{"formula": "rhombohedral ThBaBr₆", "sg": "R-3", "xc": "r2SCAN+rVV10", "cell volume V (hexagonal axes, Z = 3) [Å³]": 923.5}
{"formula": "tetragonal NbTiSe", "sg": "P4/nmm", "xc": "rVV10", "cell volume V (Z = 2) [Å³]": 115.3}
{"formula": "A15 Mo3Pt", "sg": "Pm-3n", "xc": "PET-MAD-S 1.6 (machine-learned potential)", "cell volume V [Å³]": 124.0, "number of formula units Z": 2, "volume per atom [Å³]": 15.51}
{"formula": "LuIn3", "sg": "Pm-3m", "xc": "PET-OMat-S (machine-learned potential)", "cell volume V (Z = 1) [Å³]": 98.99}
{"formula": "tetragonal ordered Hf₀.₇₅Zr₀.₂₅O₂", "sg": "I-42m", "xc": "DFT (PBEsol)", "cell volume V (24 atoms) [Å³]": 260.8}
{"formula": "monoclinic Ga₁₆Sr₇PoTe₁₆Se₁₆", "sg": "P2", "xc": "HSEsol", "cell volume V [Å³]": 1645, "number of atoms in the cell": 56}
{"formula": "Ge2SeTe", "sg": "R3m", "xc": "r2SCAN meta-GGA", "cell volume V (hexagonal axes) [Å³]": 308.2, "number of atoms in the cell": 12, "volume per atom [Å³]": 25.69}
{"formula": "monoclinic AlCuCsF₆", "sg": "C2", "xc": "HSE06 hybrid DFT", "cell volume V [Å³]": 308.0, "number of atoms in the cell": 18, "volume per atom [Å³]": 17.11}
{"formula": "tetragonal Ir₂LaSi₂", "sg": "I4/mmm", "xc": "r2SCAN meta-GGA", "cell volume V [Å³]": 176.5, "number of atoms in the cell": 10}
{"formula": "monoclinic GeSiC", "sg": "Cm", "xc": "r2SCAN+SOC", "cell volume V [Å³]": 170.4, "number of atoms in the cell": 12, "volume per atom [Å³]": 14.20}
{"formula": "tetragonal PtSr₄As₂", "sg": "I-42d", "xc": "r2SCAN+rVV10", "cell volume V [Å³]": 813.7, "number of formula units Z": 4, "volume per atom [Å³]": 29.06}
{"formula": "wurtzite AlSb", "sg": "P63mc", "xc": "r2SCAN+D3(BJ)", "cell volume V [Å³]": 116.1, "number of atoms in the cell": 4}
{"formula": "orthorhombic PdBaTe", "sg": "Fdd2", "xc": "DFT (PBEsol)", "cell volume V (Z = 8) [Å³]": 682.2, "volume per atom [Å³]": 28.42}
{"formula": "CsBiHf2O6", "sg": "Pmc21", "xc": "r2SCAN meta-GGA", "cell volume V (Z = 2) [Å³]": 297.6}
{"formula": "Ta3In", "sg": "Pm-3n", "xc": "r2SCAN meta-GGA", "cell volume V (8 atoms) [Å³]": 149.2}
{"formula": "orthorhombic ordered AuTe₀.₅S₀.₅", "sg": "Cmc2₁", "xc": "optPBE-vdW", "remark": "doubtful: it relaxed to a cell whose proportions differ from the given one's by over 8%", "cell volume V (16 atoms) [Å³]": 415.4, "volume per atom [Å³]": 25.96}